1. Bi3InSr3 in Pnma: r²SCAN+rVV10 average QTAIM atomic volume of Sr 22.0 Å³, average QTAIM atomic volume of In 28.1 Å³, average QTAIM atomic volume of Bi 53.0 Å³
2. BiCdSb in P1: r²SCAN+rVV10 average QTAIM atomic volume of Cd 22.2 Å³, average QTAIM atomic volume of Bi 30.9 Å³, average QTAIM atomic volume of Sb 30.4 Å³
3. Au5Pt2Ba4 in P2/m: DFT (r2SCAN) average QTAIM atomic volume of Ba 26.2 Å³, average QTAIM atomic volume of Pt 27.3 Å³, average QTAIM atomic volume of Au 31.4 Å³
4. Mg2Ir3PtGe4 in P-4m2: DFT (r2SCAN) average QTAIM atomic volume of Mg 6.7 Å³, average QTAIM atomic volume of Pt 21.0 Å³, average QTAIM atomic volume of Ir 25.0 Å³, average QTAIM atomic volume of Ge 15.2 Å³
5. WP in P-6m2: DFT (r2SCAN) average QTAIM atomic volume of W 14.0 Å³, average QTAIM atomic volume of P 14.9 Å³
6. Sn3IrLa3Ge2 in P-62m: DFT (r2SCAN) average QTAIM atomic volume of La 23.4 Å³, average QTAIM atomic volume of Ir 24.9 Å³, average QTAIM atomic volume of Sn 25.6 Å³, average QTAIM atomic volume of Ge 27.5 Å³
7. UNi2Ru in P4/mmm: DFT (r2SCAN) average QTAIM atomic volume of U 16.9 Å³, average QTAIM atomic volume of Ni 12.1 Å³, average QTAIM atomic volume of Ru 15.6 Å³
8. CdO in R3m: DFT (r2SCAN) average QTAIM atomic volume of Cd 17.7 Å³, average QTAIM atomic volume of O 14.9 Å³
9. GaSm3O6 in Cmc21: DFT (r2SCAN) average QTAIM atomic volume of Sm 15.4 Å³, average QTAIM atomic volume of Ga 9.4 Å³, average QTAIM atomic volume of O 14.5 Å³
10. Ta7Nb2 in P-3m1: DFT (r2SCAN) average QTAIM atomic volume of Ta 18.4 Å³, average QTAIM atomic volume of Nb 16.8 Å³
11. Cu2Zr9P4 in P4/mbm: DFT (r2SCAN) average QTAIM atomic volume of Zr 17.0 Å³, average QTAIM atomic volume of Cu 16.3 Å³, average QTAIM atomic volume of P 21.3 Å³
12. Ba2Pt3In5 in Ibam: DFT (r2SCAN) average QTAIM atomic volume of Ba 27.0 Å³, average QTAIM atomic volume of Pt 29.3 Å³, average QTAIM atomic volume of In 23.5 Å³
13. C12H14N2O5 in P-1: r²SCAN+rVV10 average QTAIM atomic volume of C 8.6 Å³, average QTAIM atomic volume of H 5.6 Å³, average QTAIM atomic volume of O 16.9 Å³, average QTAIM atomic volume of N 10.6 Å³
14. Sn2CrF6 in C2/c: r²SCAN+U+rVV10 average QTAIM atomic volume of Cr 10.4 Å³, average QTAIM atomic volume of Sn 20.4 Å³, average QTAIM atomic volume of F 13.4 Å³
15. NpBr6Cl in C2/m: r²SCAN+rVV10 average QTAIM atomic volume of Np 18.2 Å³, average QTAIM atomic volume of Br 38.9 Å³, average QTAIM atomic volume of Cl 32.2 Å³
16. Gd3YO6 in Cmc21: DFT (r2SCAN) average QTAIM atomic volume of Gd 14.7 Å³, average QTAIM atomic volume of Y 13.8 Å³, average QTAIM atomic volume of O 14.8 Å³
17. SnTl2TeO6 in P-31c: r²SCAN+rVV10 average QTAIM atomic volume of Tl 30.1 Å³, average QTAIM atomic volume of Sn 10.2 Å³, average QTAIM atomic volume of Te 8.7 Å³, average QTAIM atomic volume of O 15.0 Å³
18. Pt6AgAuB2 in P6/mmm: DFT (r2SCAN) average QTAIM atomic volume of Pt 17.1 Å³, average QTAIM atomic volume of Ag 15.3 Å³, average QTAIM atomic volume of Au 18.1 Å³, average QTAIM atomic volume of B 5.4 Å³
19. C9H12ClCuN5O6 in P-1: r²SCAN+rVV10 average QTAIM atomic volume of Cu 9.6 Å³, average QTAIM atomic volume of C 10.0 Å³, average QTAIM atomic volume of O 16.2 Å³, average QTAIM atomic volume of N 11.0 Å³, average QTAIM atomic volume of H 4.2 Å³, average QTAIM atomic volume of Cl 29.8 Å³
20. CsNaTiBr6 in P312: r²SCAN+rVV10 average QTAIM atomic volume of Cs 39.7 Å³, average QTAIM atomic volume of Na 9.3 Å³, average QTAIM atomic volume of Ti 9.2 Å³, average QTAIM atomic volume of Br 40.4 Å³
21. Cd3Rb4Br10 in I4/mmm: r²SCAN+rVV10 average QTAIM atomic volume of Rb 30.5 Å³, average QTAIM atomic volume of Cd 16.4 Å³, average QTAIM atomic volume of Br 39.1 Å³
22. Ga5RuCa in P4/mmm: DFT (r2SCAN) average QTAIM atomic volume of Ca 12.5 Å³, average QTAIM atomic volume of Ru 20.1 Å³, average QTAIM atomic volume of Ga 19.0 Å³
23. CoY6I10 in P-1: r²SCAN+rVV10 average QTAIM atomic volume of Y 17.2 Å³, average QTAIM atomic volume of Co 33.5 Å³, average QTAIM atomic volume of I 47.5 Å³
24. HgK4Br6 in P4/mnc: r²SCAN+rVV10 average QTAIM atomic volume of K 21.2 Å³, average QTAIM atomic volume of Hg 22.2 Å³, average QTAIM atomic volume of Br 38.9 Å³